Within PET-OMAD-S (machine-learned potential), Ga2Al2BAs5 (R3m) is found to have a lowest q = 0 optical phonon frequency ν_opt (minus sign if imaginary) of 42.82 cm⁻¹.
NaEuVO4 (No. 63) was studied in r²SCAN, where its magnetic moment at the Eu site equals 6.54 Bohr magnetons and its magnetic moment at the V site equals 0.21 Bohr magnetons.
SrSn4Se8 (No. 166) was studied in r2SCAN+rVV10, where its total DOS at the Fermi energy calculated with SOC equals 0.41 per eV per atom.
Ru2TeSe3 (No. 6) was studied in r2SCAN+rVV10, where its compression modulus equals 48 GPa.